DFT results

At the rVV10 level, a two-dimensional crystal of I2 Pd1 Se6 (P-1, no. 2) (1 monolayer) (remark: doubtful: it relaxed to a cell whose proportions differ from the given one's by over 8%) shows an energy of cleavage of 0.46 J m-2. At the r²SCAN level, the (110) Al1 Nb2 Ta1 surface (P4/mmm, no. 123) (thickness t = 11.9 Å) shows a work function Φ of 4.75 eV. According to r²SCAN, In4 Sn1 Zn1 (P21/c, no. 14) has an orbital-resolved DOS at E_F for Zn 3d (eV⁻¹ per Zn atom) of 0.008, an orbital-resolved DOS at E_F for In 5s (eV⁻¹ per In atom) of 0.11, an orbital-resolved DOS at E_F for In 5p (eV⁻¹ per In atom) of 0.31, an orbital-resolved DOS at E_F for Sn 5s (eV⁻¹ per Sn atom) of 0.073 and an orbital-resolved DOS at E_F for Sn 5p (eV⁻¹ per Sn atom) of 0.44. At the r²SCAN+rVV10 level, InGaSeS (P-3m1) shows an energy above hull (E_hull) of 41 meV per atom, an E_coh of 3.54 eV/atom and a volumetric mass density of 4.81 g/cc. According to r²SCAN, V6TcRh (I4/mmm) has a bulk modulus B_0 of 233 GPa. According to r²SCAN, Lu1 O6 Rh1 Sr2 (P21/c, no. 14) has a formation energy of -2.56 eV/atom. According to r²SCAN+U, Co1 O6 Pu1 Sr1 (P-31c, no. 163) has a n(Co 3d) per atom summed over filled states of 7.1, an occupied Co 3d band centre relative to the VBM of -2.32 eV, a n(Pu 6d) per atom summed over filled states of 1.6, an occupied Pu 6d band centre relative to the VBM of -4.05 eV, a n(Pu 5f) per atom summed over filled states of 4.7 and an occupied Pu 5f band centre relative to the VBM of -2.24 eV. At the r²SCAN level, the (211) surface of CsAgI2 (I4/mcm) shows a surface energy σ of 0.11 J m-2. According to r²SCAN+U and HSE06, F6 Fe1 Li1 Mn1 (P321, no. 150) has a frequency of the highest polar LO mode of 592 cm^-1. According to r²SCAN, ZnBeO2 (I-42d) has a hydrostatic pressure coefficient of the energy gap of 21.8 meV/GPa, a theoretical ∂E_g/∂(ln V) of -3.95 eV, a theoretical V(∂E_g^dir/∂V) of -3.95 eV and a modulus of hydrostatic compression of 181 GPa. According to r²SCAN+rVV10 shifted to the HSE06 gap, Fr2 Np1 S3 (C2/c, no. 15) has a theoretical absorption onset relative to the band gap of 0.28 eV, an energy at which direct absorption first reaches 10 per micrometre of 2.36 eV, a linear absorption coefficient (direct transitions, 589 nm) of 0.18 per μm and a η_max of an ideal 0.5 μm thick solar cell (direct transitions only) of 14.7 %. At the r²SCAN with HSE06 band edges level, a silicon dopant on an aluminum site (Si_Al) in Al1 O4 V1 (I-4, no. 82) (remark: further charges may be stable) shows a zero-phonon line energy E_ZPL for capture of a hole by the defect with charge 0 of 3.72 eV, a relaxation energy for hole capture in charge state 0 of 0.46 eV, an avg. phonon energy (h⁺ capture at q = 0) of 118 meV, a classical hole capture barrier from the configuration coordinate diagram (initial charge 0) of 5.80 eV, a luminescence band maximum for radiative capture of a hole by the defect with charge 0 of 3.26 eV and an emission linewidth at 300 K for hole capture by the 0 charge state of 0.55 eV. According to GLLB-SC, NaFeAlH6 (P312) (-1.5% biaxial strain in the (0001) plane) (remark: doubtful) has a direction-averaged hole mass m_h (harmonic mean) of 7.172 m0. At the r²SCAN level, Mg4 Rh2 Sr1 (P42/mnm, no. 136) shows a σ_abs/V for a small spherical nanoparticle in water at λ = 400–700 nm of 21 μm²/μm³ and a σ_abs/V for a small spherical nanoparticle in water at λ = 700–1350 nm of 5.1 μm²/μm³. At the HSE06 level, LuSc2N3 (P-3m1) shows a formation energy of -1.98 eV/atom. At the r²SCAN level, a neutral boron vacancy defect (Vac_B) in zinc-blende BAs (B-rich regime) shows a defect formation energy (no ionic relaxation) of 2.87 eV and a change in total magnetic moment of 1.2 Bohr magnetons.